With r2SCAN, we obtain for AlRh2Hf2 (Immm) a Fermi-level DOS including spin-orbit effects of 0.68 per eV per atom and an E_coh with spin-orbit coupling of 6.08 eV per atom.

With r2SCAN, we obtain for Na2ZrMo3O12 (C2/c) a m_e* along c of 2.2 m_e, an electron effective mass m* parallel to the reciprocal axis a* of 9.2 m_e and a m_e* along b of 20 m_e.

Calculations on IrMgCsCl6 (P312) with PBEsol (remark: doubtful) yield an electron band mass of 4.08 m_e.

Calculations on amorphous Ge27Si5Se47Te21 with r2SCAN+rVV10 (remark: a learned potential made the glass) yield a dens. of 4.38 g/cm^3.

Calculations on Sc3In (P63/mmc) (on the lattice of Ti3In) with HSE06 yield an average DOS within approximately ±0.2 eV of the Fermi level of 1.165 states/eV per atom.

Calculations on GaMn4Si3 (R3) with SevenNet-l3i5 (machine-learned potential) yield a C44 of 68.57 GPa, a Poisson's ratio (Hill) of 0.293, an aggregate compressional wave velocity V_P of 6.053 km/s, a transverse acoustic velocity v_T in polycrystalline form of 3.273 km/s and a Θ_D (elastic) of 475.4 K.

With r2SCAN, we obtain for high-pressure clinoenstatite (MgSiO3) (C2/c) a mean coefficient of linear thermal expansion at 1000 K of 12.2 ppm/°C and a mean coefficient of linear thermal expansion at 1300 K of 12.4 ppm/°C.

Calculations on GaK2AsI6 (R3) with r2SCAN+rVV10 yield an EFG V_zz (Ga) of 0.44 ×10²¹ V/m², an asymmetry parameter η of the Ga EFG tensor of 0.00, a magnitude of e²qQ/h at the Ga site of 1.84 MHz, a highest NQR transition frequency for Ga of 0.919 MHz, an EFG V_zz (As) of -0.22 ×10²¹ V/m² and an asymmetry parameter η of the As EFG tensor of 0.00.